DFT results

Formula & Space group & System & Functional & Remark & Result \\
\hline
Y-Au-Zn compound YAuZn & Pnma, no. 62 & - & r²SCAN & - & hull distance 0.0 meV per atom; cohesive energy E$_c$ 3.75 eV atom⁻¹; electronic DOS g(E$_F$) 0.61 per eV per atom; band value of the electronic specific heat coefficient 4.29 mJ/(mol K²); density 9.58 g/cc; formation energy with SOC -0.782 eV atom⁻¹ \\
amorphous Fe55B20Co20Ta5 & - & - & r²SCAN & a learned potential made the glass & vibrational entropy at 300 K 3.03 k_B per atom; zero-point vibrational energy 48.3 meV per atom \\
lanthanum nickel aluminum silicide (La$_2$Ni$_4$AlSi) & P$\bar{3}$m1, no. 164 & - & r²SCAN & - & hull distance 25 meV per atom; cohesive energy E$_c$ 4.90 eV atom⁻¹; electronic DOS g(E$_F$) 0.74 per eV per atom; band value of the electronic specific heat coefficient 14.00 mJ/(mol K²); density 6.56 g/cc \\
ruthenium copper phosphide (RuCuP) & F$\bar{4}$3m, no. 216 & - & r²SCAN & - & lowest ω$_{opt}$(Γ) (< 0 if imaginary) 214.0 cm-1; average linear thermal expansion coefficient at 300 K 8.983 ×10⁻⁶ K⁻¹; Grüneisen constant γ at 300 K 1.950; C$_P$(T = 300 K) 69.24 J/(mol K); third-law entropy at 298.15 K 83.43 J/(mol K) \\
Hf2B2N & R-3m & - & r²SCAN, quasi-harmonic to first order, at constant pressure, with the electrons' part, if any & - & heat capacity at constant pressure at 300 K (r2SCAN) 90.0 J/(mol K) \\
Sc-Ni compound Sc$_8$Ni$_3$ & C2/m, no. 12 & - & r²SCAN & - & hull distance 12 meV per atom; cohesive energy E$_c$ 4.46 eV atom⁻¹; electronic DOS g(E$_F$) 0.74 per eV per atom; band value of the electronic specific heat coefficient 19.2 mJ/(mol K²); density 4.15 g/cc \\
Y3Cu4Sn2Si2 & Immm & - & r²SCAN & - & hull distance 17 meV per atom; cohesive energy E$_c$ 4.62 eV atom⁻¹; electronic DOS g(E$_F$) 0.21 per eV per atom; band value of the electronic specific heat coefficient 5.5 mJ/(mol K²); density 6.60 g/cc; formation energy with SOC -0.642 eV atom⁻¹ \\
NaBaMgGaSe4 & I-4 & - & r²SCAN, harmonic, at constant volume & - & harmonic vibrational heat capacity at 298 K calculated with r2SCAN 189.6 J/(mol K) \\
barium copper fluoride (Ba$_4$Cu$_6$F$_{19}$) & I23, no. 197 & - & r²SCAN+U & - & hull distance 25 meV per atom; electronic DOS g(E$_F$) 0.24 per eV per atom; band value of the electronic specific heat coefficient 16.5 mJ/(mol K²); density 5.15 g/cc \\
half-Heusler ZrIrSb & - & - & r²SCAN & - & constant-volume heat capacity at 50 K 20.7 J/(mol K); constant-volume heat capacity at 100 K 49.2 J/(mol K); constant-volume heat capacity at 200 K 66.6 J/(mol K); constant-volume heat capacity at 298 K 71.1 J/(mol K); constant-volume heat capacity at 600 K 73.8 J/(mol K); constant-volume heat capacity at 1000 K 74.4 J/(mol K) \\
Co-Pt-Ni-Al compound Co$_2$Pt$_2$NiAl & C2/m, no. 12 & [001] axis strained uniaxially by +3% & PBEsol+DMFT & - & Sommerfeld coefficient γ 71.94 mJ/(mol K²) \\
Co-Fe-Pd compound Co$_2$Fe$_5$Pd & Imm2, no. 44 & - & PBEsol+DMFT & - & Sommerfeld coefficient γ 118.64 mJ/(mol K²) \\
Co-V compound CoV & Pm$\bar{3}$m, no. 221 & - & PBEsol+DMFT & - & Sommerfeld coefficient γ 28.74 mJ/(mol K²) \\
magnesium zirconium tungsten oxide (MgZrWO$_6$) & P4$_2$nm, no. 102 & - & r²SCAN & - & constant-volume heat capacity at 50 K 21.6 J/(mol K); constant-volume heat capacity at 100 K 62.1 J/(mol K); constant-volume heat capacity at 200 K 130.5 J/(mol K); constant-volume heat capacity at 298 K 167.4 J/(mol K); constant-volume heat capacity at 600 K 206.1 J/(mol K); constant-volume heat capacity at 1000 K 217.8 J/(mol K) \\
Y2MnPdC & P4/mmm & - & r²SCAN & - & hull distance 24 meV per atom; cohesive energy E$_c$ 5.19 eV atom⁻¹; electronic DOS g(E$_F$) 0.50 per eV per atom; band value of the electronic specific heat coefficient 5.95 mJ/(mol K²); density 6.23 g/cc \\
Ni-Ga compound Ni$_2$Ga$_3$ & P$\bar{3}$m1, no. 164 & element: Ni & r²SCAN, harmonic, at constant volume & - & harmonic vibrational heat capacity at 298 K calculated with r2SCAN 116.5 J/(mol K) \\
Ti-Mo-Co-Al compound TiMoCo$_3$Al$_3$ & P$\bar{4}$m2, no. 115 & - & PBEsol+DMFT & - & Sommerfeld coefficient γ 17.520 mJ/(mol K²) \\
scandium rhodium phosphide (ScRh$_6$P$_4$) & P$\bar{6}$, no. 174 & - & r²SCAN & - & hull distance 46 meV per atom; cohesive energy E$_c$ 5.52 eV atom⁻¹; electronic DOS g(E$_F$) 0.39 per eV per atom; band value of the electronic specific heat coefficient 10.2 mJ/(mol K²); density 8.48 g/cc \\
Ta-Sn-Bi compound Ta$_{12}$Sn$_3$Bi & Pmmm, no. 47 & - & r²SCAN & - & hull distance 66 meV per atom; cohesive energy E$_c$ 6.74 eV atom⁻¹; electronic DOS g(E$_F$) 0.97 per eV per atom; band value of the electronic specific heat coefficient 36.5 mJ/(mol K²); density 15.2 g/cc; formation energy with SOC -0.018 eV atom⁻¹ \\
VFe4Al3 & P4/mmm & - & r²SCAN & - & hull distance 73 meV per atom; cohesive energy E$_c$ 4.45 eV atom⁻¹; electronic DOS g(E$_F$) 0.43 per eV per atom; band value of the electronic specific heat coefficient 8.00 mJ/(mol K²); density 6.18 g/cc \\
Mg-Ag-Zn-Ga compound MgAg$_4$Zn$_2$Ga$_2$ & C2/m, no. 12 & - & r²SCAN & - & hull distance 52 meV per atom; cohesive energy E$_c$ 2.45 eV atom⁻¹; electronic DOS g(E$_F$) 0.26 per eV per atom; band value of the electronic specific heat coefficient 5.58 mJ/(mol K²); density 8.11 g/cc \\
BaMnPF & P4/nmm & - & r²SCAN & - & vibrational entropy at 50 K 12.0 J/(mol K); vibrational entropy at 100 K 39.6 J/(mol K); vibrational entropy at 200 K 89.6 J/(mol K); vibrational entropy at 298 K 125.2 J/(mol K); vibrational entropy at 600 K 192.0 J/(mol K); vibrational entropy at 1000 K 242.4 J/(mol K) \\
Zr3Pd & Pm-3n & - & PBEsol+DMFT & - & Sommerfeld coefficient γ 13.816 mJ/(mol K²) \\
Ag$_9$In$_4$:Sn (3 Sn_In per 16 In sites) & - & - & r²SCAN & - & relative formation volume ΔV$_f$/V$_{elements}$ -5.78 %; heat of formation -0.0380 eV/atom; energy above competing phases 0.0098 eV/atom \\